| formula | space group | functional | total magnetic moment [μB per formula unit] |
|---|---|---|---|
| Na2TlCu2Cl6 | P-1 | r²SCAN+rVV10 | 1.00 |